Simulation summary

When ScNi6Ge4 in P-6m2 is calculated with DFT (r2SCAN), the ω_p is 2.83 eV, the RMS Fermi velocity is 2.66 ×10⁵ m/s, the λ × ρ_0 is 20.1 ×10⁻¹⁶ Ω m², the ω_p,min is 2.70 eV, the largest principal plasma frequency is 3.09 eV and the ρ × λ (best axis) is 16.2 ×10⁻¹⁶ Ω m².

When La2Pt4Ga3Si in P-4m2, #115 is calculated with DFT (r2SCAN), the ω_p is 4.10 eV, the RMS Fermi velocity is 4.90 ×10⁵ m/s, the λ × ρ_0 is 14.7 ×10⁻¹⁶ Ω m², the ω_p,min is 2.32 eV, the largest principal plasma frequency is 4.75 eV and the ρ × λ (best axis) is 11.0 ×10⁻¹⁶ Ω m².

We ran DFT (r2SCAN) on Ba2Cu4Zn5 in C2/m, #12 and found that its ω_p is 3.40 eV, its RMS Fermi velocity is 4.54 ×10⁵ m/s, its λ × ρ_0 is 20.8 ×10⁻¹⁶ Ω m², its ω_p,min is 3.30 eV, its largest principal plasma frequency is 3.56 eV and its ρ × λ (best axis) is 18.8 ×10⁻¹⁶ Ω m².

When Rh4SnGe3 in Pm, #6 is calculated with DFT (r2SCAN), the ω_p is 4.46 eV, the RMS Fermi velocity is 5.04 ×10⁵ m/s, the λ × ρ_0 is 13.3 ×10⁻¹⁶ Ω m², the ω_p,min is 2.53 eV, the largest principal plasma frequency is 6.03 eV and the ρ × λ (best axis) is 7.82 ×10⁻¹⁶ Ω m².

We ran DFT (r2SCAN) on Hf2Nb2Al3 in P6/mmm, #191 and found that its ω_p is 3.71 eV, its RMS Fermi velocity is 4.56 ×10⁵ m/s, its λ × ρ_0 is 17.4 ×10⁻¹⁶ Ω m², its ω_p,min is 3.58 eV, its largest principal plasma frequency is 3.96 eV and its ρ × λ (best axis) is 17.1 ×10⁻¹⁶ Ω m².

We ran DFT (r2SCAN) on CaAg5 in F-43m and found that its ω_p is 5.98 eV, its RMS Fermi velocity is 8.50 ×10⁵ m/s and its λ × ρ_0 is 12.9 ×10⁻¹⁶ Ω m².

We ran DFT (r2SCAN) on YPd6Au2 in P42/mnm, #136 and found that its ω_p is 4.09 eV, its RMS Fermi velocity is 5.53 ×10⁵ m/s, its λ × ρ_0 is 18.2 ×10⁻¹⁶ Ω m², its ω_p,min is 3.53 eV, its largest principal plasma frequency is 4.34 eV and its ρ × λ (best axis) is 16.5 ×10⁻¹⁶ Ω m².

When type-II clathrate Na3Si17 is calculated with DFT (r2SCAN), the ω_p is 2.73 eV, the RMS Fermi velocity is 4.55 ×10⁵ m/s and the λ × ρ_0 is 32.0 ×10⁻¹⁶ Ω m².

We ran DFT (r2SCAN) on TaVB4 in P6/mmm and found that its ω_p is 5.37 eV, its RMS Fermi velocity is 5.06 ×10⁵ m/s, its λ × ρ_0 is 9.55 ×10⁻¹⁶ Ω m², its ω_p,min is 5.23 eV, its largest principal plasma frequency is 5.43 eV and its ρ × λ (best axis) is 9.34 ×10⁻¹⁶ Ω m².

When NbPtSi in Pnma is calculated with DFT (r2SCAN), the ω_p is 2.85 eV, the RMS Fermi velocity is 3.10 ×10⁵ m/s, the λ × ρ_0 is 20.3 ×10⁻¹⁶ Ω m², the ω_p,min is 2.54 eV, the largest principal plasma frequency is 3.04 eV and the ρ × λ (best axis) is 17.7 ×10⁻¹⁶ Ω m².

We ran DFT (r2SCAN) on Eu3Ga5 in Cmcm and found that its ω_p is 1.76 eV, its RMS Fermi velocity is 2.30 ×10⁵ m/s, its λ × ρ_0 is 39.3 ×10⁻¹⁶ Ω m², its ω_p,min is 1.15 eV, its largest principal plasma frequency is 2.40 eV and its ρ × λ (best axis) is 21.7 ×10⁻¹⁶ Ω m².

We ran DFT (r2SCAN) on Ag5Zn8 in I-43m, #217 and found that its ω_p is 5.71 eV, its RMS Fermi velocity is 11.5 ×10⁵ m/s and its λ × ρ_0 is 18.5 ×10⁻¹⁶ Ω m².

When Pd12Ag5Au in C2/m, #12 is calculated with DFT (r2SCAN), the ω_p is 4.95 eV, the RMS Fermi velocity is 4.08 ×10⁵ m/s, the λ × ρ_0 is 10.3 ×10⁻¹⁶ Ω m², the ω_p,min is 4.56 eV, the largest principal plasma frequency is 5.34 eV and the ρ × λ (best axis) is 8.23 ×10⁻¹⁶ Ω m².

We ran DFT (r2SCAN) on CaLa2Ni9 in R-3m, #166 and found that its ω_p is 2.46 eV, its RMS Fermi velocity is 2.48 ×10⁵ m/s, its λ × ρ_0 is 21.9 ×10⁻¹⁶ Ω m², its ω_p,min is 2.03 eV, its largest principal plasma frequency is 2.66 eV and its ρ × λ (best axis) is 19.6 ×10⁻¹⁶ Ω m².

We ran DFT (r2SCAN) on Ba2Pt5B4 in C2/m and found that its ω_p is 3.13 eV, its RMS Fermi velocity is 5.36 ×10⁵ m/s, its λ × ρ_0 is 28.8 ×10⁻¹⁶ Ω m², its ω_p,min is 2.06 eV, its largest principal plasma frequency is 3.63 eV and its ρ × λ (best axis) is 21.3 ×10⁻¹⁶ Ω m².

We ran DFT (r2SCAN) on Pd7AgSe2 in I4/mmm, #139 and found that its ω_p is 3.81 eV, its RMS Fermi velocity is 3.69 ×10⁵ m/s, its λ × ρ_0 is 15.3 ×10⁻¹⁶ Ω m², its ω_p,min is 3.39 eV, its largest principal plasma frequency is 4.53 eV and its ρ × λ (best axis) is 13.3 ×10⁻¹⁶ Ω m².

We ran DFT (r2SCAN) on HfMoSi in Pnma, #62 and found that its ω_p is 3.04 eV, its RMS Fermi velocity is 3.83 ×10⁵ m/s, its λ × ρ_0 is 22.0 ×10⁻¹⁶ Ω m², its ω_p,min is 2.77 eV, its largest principal plasma frequency is 3.22 eV and its ρ × λ (best axis) is 20.2 ×10⁻¹⁶ Ω m².

When UCrP in P21/m, #11 is calculated with DFT (r2SCAN), the ω_p is 1.93 eV, the RMS Fermi velocity is 1.89 ×10⁵ m/s, the λ × ρ_0 is 26.0 ×10⁻¹⁶ Ω m², the ω_p,min is 1.27 eV, the largest principal plasma frequency is 2.32 eV and the ρ × λ (best axis) is 18.3 ×10⁻¹⁶ Ω m².

We ran r²SCAN+U on Ni5Ti(PO4)6 in R3 and found that its ω_p is 0.65 eV, its RMS Fermi velocity is 1.04 ×10⁵ m/s, its λ × ρ_0 is 130 ×10⁻¹⁶ Ω m², its ω_p,min is 0.65 eV, its largest principal plasma frequency is 0.66 eV and its ρ × λ (best axis) is 124 ×10⁻¹⁶ Ω m².

We ran DFT (r2SCAN) on Ni5ZnAl6 in Cmmm, #65 and found that its ω_p is 5.90 eV, its RMS Fermi velocity is 7.44 ×10⁵ m/s, its λ × ρ_0 is 11.0 ×10⁻¹⁶ Ω m², its ω_p,min is 5.55 eV, its largest principal plasma frequency is 6.21 eV and its ρ × λ (best axis) is 10.0 ×10⁻¹⁶ Ω m².

When HfVRh6 in P4/mmm, #123 is calculated with DFT (r2SCAN), the ω_p is 5.28 eV, the RMS Fermi velocity is 5.10 ×10⁵ m/s, the λ × ρ_0 is 9.72 ×10⁻¹⁶ Ω m², the ω_p,min is 4.90 eV, the largest principal plasma frequency is 5.46 eV and the ρ × λ (best axis) is 9.25 ×10⁻¹⁶ Ω m².

When Ta5NiRu6 in Immm, #71 is calculated with DFT (r2SCAN), the ω_p is 2.67 eV, the RMS Fermi velocity is 2.80 ×10⁵ m/s, the λ × ρ_0 is 21.1 ×10⁻¹⁶ Ω m², the ω_p,min is 2.19 eV, the largest principal plasma frequency is 3.34 eV and the ρ × λ (best axis) is 12.3 ×10⁻¹⁶ Ω m².

When Y3Al in P63/mmc, #194 is calculated with DFT (r2SCAN), the ω_p is 2.59 eV, the RMS Fermi velocity is 2.79 ×10⁵ m/s, the λ × ρ_0 is 23.1 ×10⁻¹⁶ Ω m², the ω_p,min is 2.31 eV, the largest principal plasma frequency is 2.72 eV and the ρ × λ (best axis) is 21.6 ×10⁻¹⁶ Ω m².

When BaCuZn in C2/m, #12 is calculated with DFT (r2SCAN), the ω_p is 3.25 eV, the RMS Fermi velocity is 4.10 ×10⁵ m/s, the λ × ρ_0 is 21.5 ×10⁻¹⁶ Ω m², the ω_p,min is 2.18 eV, the largest principal plasma frequency is 4.30 eV and the ρ × λ (best axis) is 13.8 ×10⁻¹⁶ Ω m².